We ran PET-OMAD-S (machine-learned potential) on Ag5Al9Cu (C2, #5) and found that its unit-cell volume (Z = 2) is 473.7 Å³.
When AgCdCuSe2SiTe2 (P1, #1) is calculated with DFT (LDA), the unit cell volume is 202.3 Å³, the number of atoms in the cell is 8 and the volume per atom is 25.29 Å³.